First-principles data

| Crystal | Space group | Method | DOS(EF) [per eV per atom] |
|---|---|---|---|
| Y2Pt4GaSn3 | P-4m2, no. 115 | DFT (r2SCAN) | 0.47 |
| Co2Ir3Pt2 | Cmmm, no. 65 | DFT (r2SCAN) | 0.91 |